At the SevenNet-l3i5 (machine-learned potential) level, Sb₄Se₃Te₃ [Immm] shows a cell volume V of 589.2 Å³ and a number of atoms in the cell of 20.

At the MACE-MPA-0 (machine-learned potential) level, AgAu₃Ga₂Ti₂ [P4mm] shows a cell volume V (Z = 1) of 136.7 Å³.

According to DFT (PBEsol), F₇KLu₂ [Cmmm] (remark: doubtful: two programs disagree under PBEsol) has a cell volume V (Z = 2) of 320.5 Å³.

According to optB86b-vdW, F₆NO₂P [C2/m] has a cell volume V of 239.0 Å³ and a number of atoms in the cell of 20.

At the DFT-LDA level, Zn3S2Se [Imm2] shows a cell volume V (12 atoms) of 232.7 Å³.

At the r2SCAN meta-GGA level, Ag₂O₂Pd [Immm] shows a cell volume V (10 atoms) of 136.4 Å³.

According to MACE-MPA-0 (machine-learned potential), Al₄CuW [P4/mmm] has a cell volume V of 101.5 Å³ and a number of formula units Z of 1.

At the r²SCAN+rVV10 level, As₃CaCu₂Pd₃ [Cmcm] shows a cell volume V of 613.8 Å³, a number of atoms in the cell of 36 and a volume per atom of 17.05 Å³.

At the r2SCAN meta-GGA level, Hg₂SSe [Pmm2] shows a cell volume V (12 atoms) of 333.0 Å³.

According to r2SCAN meta-GGA, CrLaOTe₂ [Pnma] has a cell volume V (20 atoms) of 463.2 Å³.

At the DFT (PBEsol) level, B₆Mg₂W [P6/mmm] shows a cell volume V (Z = 1) of 82.35 Å³.

According to r2SCAN meta-GGA, Al₆Be₂O₁₁ [P2₁] has a cell volume V (76 atoms) of 643.0 Å³.